r2SCAN gives aluminium sulfide (Al2S3) (Cc, No. 9) a hole mass (at 11° from c) of 0.77 m_e, a hole mass (at 11° from the normal to the bc plane) of 5.4 m_e and a hole mass (along b) of 6.1 m_e.